CsNaAg2Po2 (P-3m1, No. 164) was studied in r2SCAN+rVV10, where its unit cell volume (6 atoms) equals 192.9 Å³.